DFT results

| compound | space group | functional | result |
|---|---|---|---|
| NaCuTe | P4/nmm | DFT (LDA) | conventional cell volume 126.4 Å³; number of atoms in the cell 6 |
| CaCuAl3 | Pnma | DFT (r2SCAN) | conventional cell volume (Z = 4) 367.4 Å³; volume per atom 18.37 Å³ |
| tetragonal strontium magnesium molybdenum oxide | - | AM05 | conventional cell volume 245.7 Å³; number of atoms in the cell 20 |
| Li2BeGeO4 | Pc | r2SCAN+rVV10 | conventional cell volume 147.8 Å³; number of atoms in the cell 16; volume per atom 9.240 Å³ |
| B4 magnesium monosulfide | - | DFT-PBEsol | conventional cell volume 90.04 Å³; number of formula units Z 2 |
| HfO2 | P42/nmc | DFT (LDA) | conventional cell volume (Z = 2) 63.14 Å³; volume per atom 10.52 Å³ |
| B3AlP4 | P-4m2 | WC | conventional cell volume 108.2 Å³; number of atoms in the cell 8 |
| Os2ZrSn | Fm-3m | DFT (r2SCAN) | conventional cell volume 271.2 Å³; number of atoms in the cell 16 |